Calculated properties

- Cd15Zn16InPTe31 in Cm: HSEsol conventional cell volume (128 atoms) 3916 Å³
- FeGeSSe in Pmc21, orthorhombic: GGA-PBEsol (remark: not the ground state) unit cell volume (Z = 2) 143.6 Å³
- HfZr2O in C2, monoclinic: MACE-MPA-0 (machine-learned potential) volume of the unit cell (16 atoms) 286.2 Å³
- Cd3ZnSe4 in P-43m, cubic: r2SCAN meta-GGA unit cell volume 217.5 Å³, number of atoms in the cell 8